Computed values

## Ca2CuZn4Si3 (P-4m2)
DFT (r2SCAN) results
quadrupole coupling size (Cu): 9.33 MHz
highest NQR line (Cu): 4.67 MHz

## Ti4C2PS (P-6m2)
DFT (r2SCAN) results
quadrupole coupling size (S): 3.68 MHz
highest NQR line (S): 1.84 MHz

## Cu2MoBr6 (C2/m)
r2SCAN+U+rVV10 results
quadrupole coupling size (Mo): 0.313 MHz
highest NQR line (Mo): 0.085 MHz

## CaLa2Rh4Sn3 (P-4m2)
DFT (r2SCAN) results
quadrupole coupling size (La): 29.3 MHz
highest NQR line (La): 5.95 MHz

## La2Ir4ZnP3 (P-4m2)
DFT (r2SCAN) results
quadrupole coupling size (Zn): 0.534 MHz
highest NQR line (Zn): 0.160 MHz

## Sc2Co5GeB2 (P4/mbm)
DFT (r2SCAN) results
quadrupole coupling size (Ge): 36.7 MHz
highest NQR line (Ge): 6.11 MHz
field gradient Vzz (B): 0.17 ×10²¹ V/m²
field gradient's asymmetry (B): 0.99
quadrupole coupling size (B): 0.169 MHz
highest NQR line (B): 0.097 MHz

## CaMn2ZrO6 (R3)
r2SCAN+U results
quadrupole coupling size (Zr): 42.4 MHz
highest NQR line (Zr): 12.7 MHz

## BaSrAuIn (Amm2)
DFT (r2SCAN) results
quadrupole coupling size (Sr): 36.2 MHz
highest NQR line (Sr): 5.97 MHz
field gradient Vzz (In): 8.07 ×10²¹ V/m²
field gradient's asymmetry (In): 0.85
quadrupole coupling size (In): 151 MHz
highest NQR line (In): 23.6 MHz

## RbCuRhCl6 (C2)
r2SCAN+U+rVV10 results
quadrupole coupling size (Cu): 101 MHz
highest NQR line (Cu): 50.7 MHz
field gradient Vzz (Rh): 1.98 ×10²¹ V/m²
field gradient's asymmetry (Rh): 0.92

## Eu2Pt2In (C2/c)
DFT (r2SCAN) results
quadrupole coupling size (In): 116 MHz
highest NQR line (In): 19.2 MHz

## Bi2Ta3Se6 (P6_3/mcm)
r2SCAN+rVV10 results
quadrupole coupling size (Ta): 929 MHz
highest NQR line (Ta): 198 MHz

## Sr2MnCl6 (P2_1/c)
r2SCAN+U+rVV10 results
quadrupole coupling size (Mn): 16.4 MHz
highest NQR line (Mn): 4.36 MHz

## Ti4Nb4Al (Fmmm)
DFT (r2SCAN) results
quadrupole coupling size (Al): 0.720 MHz
highest NQR line (Al): 0.216 MHz

## Cs2PaI4Br2 (C2/m)
r2SCAN+rVV10 results
quadrupole coupling size (I): 195 MHz
highest NQR line (I): 55.7 MHz
field gradient Vzz (Br): 6.48 ×10²¹ V/m²
field gradient's asymmetry (Br): 0.74
quadrupole coupling size (Br): 48.4 MHz
highest NQR line (Br): 26.3 MHz

## Rb3LiMn2Cl8 (P-3m1)
r2SCAN+U+rVV10 results
quadrupole coupling size (Mn): 29.2 MHz
highest NQR line (Mn): 8.77 MHz

## K2Sn(BO3)2 (R-3m)
DFT (r2SCAN) results
quadrupole coupling size (O): 5.89 MHz
highest NQR line (O): 1.58 MHz

## MgPd2Al2 (P4/mbm)
DFT (r2SCAN) results
quadrupole coupling size (Pd): 78.0 MHz
highest NQR line (Pd): 21.4 MHz
field gradient Vzz (Al): 1.45 ×10²¹ V/m²
field gradient's asymmetry (Al): 0.67
quadrupole coupling size (Al): 5.15 MHz
highest NQR line (Al): 1.44 MHz

## Rb3Sb2OCl10 (I4/mmm)
r2SCAN+rVV10 results
quadrupole coupling size (O): 11.3 MHz
highest NQR line (O): 3.40 MHz

## UNiRuPt (Pmmm)
DFT (r2SCAN) results
quadrupole coupling size (Ru): 125 MHz
highest NQR line (Ru): 36.6 MHz

## BaYbMgAs2 (Cmc2_1)
r2SCAN+rVV10 results
quadrupole coupling size (Mg): 4.99 MHz
highest NQR line (Mg): 1.34 MHz

## Ra2CdNpO6 (Fm-3m)
r2SCAN+U results
quadrupole coupling size (O): 2.45 MHz
highest NQR line (O): 0.735 MHz

## CaMgRh2Ge2 (P4mm)
DFT (r2SCAN) results
quadrupole coupling size (Mg): 2.64 MHz
highest NQR line (Mg): 0.793 MHz
field gradient Vzz (Rh): -2.19 ×10²¹ V/m²
field gradient's asymmetry (Rh): 0.24

## EuNiAl9 (P6_3/mmc)
DFT (r2SCAN) results
quadrupole coupling size (Ni): 0.174 MHz
highest NQR line (Ni): 0.098 MHz

## Hf2Nb2Ru (I4/mmm)
DFT (r2SCAN) results
quadrupole coupling size (Nb): 34.3 MHz
highest NQR line (Nb): 5.72 MHz
field gradient Vzz (Ru): -4.71 ×10²¹ V/m²
field gradient's asymmetry (Ru): 0.00
quadrupole coupling size (Ru): 52.4 MHz
highest NQR line (Ru): 15.7 MHz